r2SCAN, harmonic gives WC-type MoC a highest frequency in the r²SCAN phonon dispersion of 721 1/cm, a lowest phonon frequency at cell-doubling wave vectors from r2SCAN (negative values denote imaginary modes) of 218 1/cm, an upper bound over lower bound of the lowest forbidden phonon frequency range (DFT-r2SCAN, 1 if there is none) of 1.31 and a volumetric heat capacity at 298 K in the harmonic approximation (r2SCAN) of 2.768 MJ/(m³·K). r2SCAN, harmonic gives the titanium zinc oxide Ti3Zn3O (Fd-3m) a highest frequency in the r²SCAN phonon dispersion of 497 1/cm, a lowest phonon frequency at cell-doubling wave vectors from r2SCAN (negative values denote imaginary modes) of 82 1/cm, an upper bound over lower bound of the lowest forbidden phonon frequency range (DFT-r2SCAN, 1 if there is none) of 1.48 and a volumetric heat capacity at 298 K in the harmonic approximation (r2SCAN) of 2.784 MJ/(m³·K).